Task: estimate the r²SCAN result for ZnGaPS (R3m).
Answer: volume of the conventional unit cell (hexagonal axes, 24 atoms) 479.5 Å³

Q: What does PBEsol give for Rb2Na2ThO4 (C2/m)?
A: The cell volume V (18 atoms) is 347.9 Å³.

Q: What does PBEsol give for monoclinic InGaAlAs3 (indium gallium aluminum arsenide) (#6)?
A: The unit cell volume (Z = 2) is 293.9 Å³.

Q: What does HSE06 give for tetragonal intermetallic LaHg3Al (#107)?
A: The unit cell volume (10 atoms) is 241.8 Å³ and the volume per atom is 24.18 Å³.

Task: estimate the r2SCAN+SOC result for NaNCSe (R3m).
Answer: unit-cell volume (hexagonal axes) 257.9 Å³ and number of atoms in the cell 12

Task: estimate the PBEsol result for tetragonal HfZrN2O (#107).
Answer: volume of the unit cell 173.1 Å³ and number of atoms in the cell 10

Task: estimate the LDA result for trigonal ZrAl2Si2 (zirconium aluminum silicide) (#164).
Answer: cell volume 87.91 Å³, number of atoms in the cell 5 and volume per atom 17.58 Å³

Task: estimate the PBEsol result for monoclinic Sn3Si2C (#8).
Answer: conventional cell volume 268.2 Å³ and number of formula units Z 2